Cu2SnBi [#164], P-3m1-type order, 25% pairs of dissimilar atoms by PET-OMat-S (machine-learned potential) => cell volume per atom 21 Å³/atom
Sr4CoNbO8 [#65] by hybrid DFT (HSE06) => theoretical bandgap 3.6 eV
Zn2Si [#225], under biaxial strain of -2% in the (001) plane by PET-MAD-S 1.6 (machine-learned potential) (remark: without LO-TO splitting) => highest Γ-point phonon frequency 231 cm⁻¹
SrIrGe2 [#166], under biaxial strain of +1.5% in the (0001) plane by DFT (r2SCAN) => theoretical bandgap 0.0 eV
HfTi2Ni4As4 [#6] by r2SCAN+SOC (remark: The undoped crystal's own electrons and holes change the coefficient by 10 μV/K or more up to 10²⁰ per cm³ at 300 K, up to 10²¹ at 600 K and up to 10²¹ at 900 K, and the second set's often at heavier doping and lower temperature too. Those values, of which some even have their sign reversed, hang on the overlap, and on giving electrons and holes the same relaxation time. r2SCAN can close a real gap. HSE06 gives these bands no gap) => thermopower of the undoped material at 300 K assuming DOS-proportional scattering 49 uV/K, thermopower of the undoped material at 600 K assuming DOS-proportional scattering 49 uV/K, thermopower of the undoped material at 900 K assuming DOS-proportional scattering 42 uV/K
WMo2Te6 [#156], electrons by r2SCAN+SOC (remark: The undoped crystal's own electrons and holes change the coefficient by 10 μV/K or more up to 10¹⁸ per cm³ at 600 K and up to 10¹⁹ at 900 K, and the second set's often at heavier doping and lower temperature too. Those values hang on the gap, and on giving electrons and holes the same relaxation time. r2SCAN usually makes a gap too narrow. HSE06 gives these bands a gap of 0.87 eV) => Seebeck coefficient α for a doping density of 1e+18/cm³ at 300 K -599 uV/K, Seebeck coefficient α for a doping density of 1e+19/cm³ at 300 K -403 uV/K, Seebeck coefficient α for a doping density of 1e+20/cm³ at 300 K -219 uV/K, Seebeck coefficient α for a doping density of 1e+21/cm³ at 300 K -69 uV/K
TiRuAl2Si2 [#22] by DFT (r2SCAN) (remark: the magnetic order is undecided) => net magnetic moment μ 0.1 μ_B/atom
GaAl2As3 [#9], H at an interstitial site (H_i), under the most favorable growth conditions for the defect by r2SCAN with HSE06 band edges => formation energy (charge +1, Fermi level at VBM) 1.25 eV, formation energy (charge 0, Fermi level at VBM) 2.84 eV, formation energy (charge -1, Fermi level at VBM) 3.08 eV
ZrRh3/InP(001) stack by DFT (r2SCAN) => interface energy -0.33 J m-2
BePtS2 [#131] by DFT (r2SCAN) => enthalpy of formation -0.8 eV/atom
La2PdPt3Sn4 [#115] by DFT (r2SCAN) => ρλ figure of merit along the worst transport axis 33.6 ×10⁻¹⁶ Ω m²
Zn(0001) on top of anatase-type TiO2(101) by r2SCAN+rVV10 (remark: this method failed a lab check: a work of adhesion's change between two substrates) => ideal work of separation (W_sep) 0.59 J m-2, interfacial work of adhesion (bounded above by 2γ of the metal) 0.59 J m-2, contact angle (CA) 89 °
La4IrIn3 [#123] by DFT (r2SCAN) => distance between the nearest lanthanum and iridium atoms 3.09 Å, distance between the nearest lanthanum and indium atoms 3.43 Å
Ba2In2As3 [#12] by r2SCAN+rVV10 => g(EF) 0.073 per eV per atom
AgNi8In3 [#160], at the lattice parameters of AgCu8In3 by BEEF-vdW => net magnetic moment μ 0.1 μ_B/atom
indium oxide (In2O3) [#194], under 2 GPa by hybrid DFT (HSE06) => volume change -1.172 %
Sc2B2N [#166] by DFT (r2SCAN) => minimum over directions of the r2SCAN phonon-limited resistivity ρ at 300 K 15.48 micro-ohm cm, resistivity anisotropy ρ_max/ρ_min (r2SCAN) 1.51, phonon-limited resistivity at 77 K from the Ziman formula (r2SCAN) 0.50 micro-ohm cm, r2SCAN relative temperature coefficient of the electron-phonon resistivity, d(ln ρ)/dT, at 300 K 0.537 % per K, Drude mean free time of electrons at 300 K from the r2SCAN functional 18.9 fs, plasma energy ħω_p (r2SCAN) 3.85 eV
Zr2FePd [#123], (110) face, 6.8 Å slab by DFT (PBEsol) => surface energy γ 1.7 J m-2
C17H14CuN3S [#2] by r2SCAN+rVV10 => convex hull distance ΔE_hull 221 meV atom⁻¹, atomisation energy per atom 5.11 eV/atom, density 1.69 g/cm^3
NaCl-type scandium antimonide, electrons by HSE06+SOC => maximum power factor divided by relaxation time at 300 K 0.87 ×10¹⁰ W/(m K² s), maximum power factor divided by relaxation time at 600 K 3.5 ×10¹⁰ W/(m K² s), maximum power factor divided by relaxation time at 900 K 7.7 ×10¹⁰ W/(m K² s)
Pd5Pt [#65] by DFT (r2SCAN) => Curie point Tc 310 K, mean-field critical temperature 379 K, ΘCW 378 K, magnon bandwidth W 761 meV
O3-nickel dioxide, temperature: 300 K by r2SCAN+U+rVV10 => size of cubic forces relative to harmonic forces in per cent for classical thermal motion 12, 100 × τ_4ph⁻¹/τ_total⁻¹ for heat-carrying modes 3, percent of lattice heat conduction due to interband phonon tunneling 0.00
LaVP2 [#15] by r2SCAN+rVV10 => density 5.07 g/cm^3, signed distance to the hull of all other phases (positive above) 63 meV atom⁻¹, atomisation energy per atom 5.38 eV/atom, electronic density of states at the Fermi level N(EF) 0.21 per eV per atom
Zr33.33O66.67 glass, Zn atom occupying a Zr site (ZnZr) by hybrid DFT (HSE06) (remark: this method failed its lab check; a learned potential made the glass) => standard deviation of the (0/-1) charge transition level above the VBM across sites 0.27 eV, standard deviation of the (-1/-2) charge transition level above the VBM across sites 0.28 eV, standard deviation of the (0/-2) charge transition level above the VBM across sites 0.24 eV
MnV5O12 [#5] by r2SCAN+U => hydrostatic pressure coefficient of the energy gap -30.2 meV/GPa, theoretical V(dE_g/dV) 1.93 eV, theoretical derivative of the smallest direct gap with respect to ln V 1.52 eV, logarithmic derivative of the magnetic moment with respect to volume -0.12, inverse volume compressibility 63.9 GPa
BaMn2PAs [#107] by v2-sregTM => net magnetic moment μ 0.7 μ_B/atom
Ta3Nb4W [#123] by DFT (r2SCAN) => cell volume per atom 18 Å³/atom
NbPtSe2Te2, sheet by optB86b-vdW (remark: doubtful) => E_vac − EF 4.5 eV
Sc4NiIr3 [#139] by PBEsol+DMFT => maximum long-time d-shell magnetic moment in the paramagnetic phase 0.105 μ_B, maximum equal-time d-shell moment 1.003 μ_B, mass enhancement factor 1.104
LiNCO [#160] by G0W0+BSE => EB of the lowest-lying direct exciton 2.451 eV, excitation energy of the lowest-lying bright excitonic state 6.400 eV, n(589 nm) with excitonic effects 1.593
Ba3NiSb2O9 [#164], (01-12) face by DFT (r2SCAN) => surface energy γ 1.2 J m-2
WMnRh6 [#123] by DFT (r2SCAN) => main component Vzz of the EFG tensor at W -3.60 ×10²¹ V/m², W-site field-gradient asymmetry parameter 0.00, main component Vzz of the EFG tensor at Mn -0.36 ×10²¹ V/m², Mn-site field-gradient asymmetry parameter 0.00, Mn quadrupolar coupling constant CQ (absolute value) 2.87 MHz, highest pure quadrupole resonance frequency of manganese 0.860 MHz